According to DFT-r2SCAN, BiAlTeO₆ in P312 (at 600 K) has a median free path (heat carriers) of 8.8 nm, a median speed (heat carriers) of 2.5 km/s and a median lifetime (heat carriers) of 4.1 ps.